compound & space group & case & experiment & theory & computed smallest valence-to-conduction band gap at the same k-point [eV] \\
\hline
Mo1 Se8 W3 & #25 & +1.6% uniaxial strain along [100], other dimensions held & - & rev-vdW-DF2 & 1.154 \\
O1 Zn1 & - & -1% biaxial strain in the (0001) plane & unstrained O1 Zn1 (P63mc): band gap = 3.2 eV (300 K) & HSE06@PBE & 2.575 \\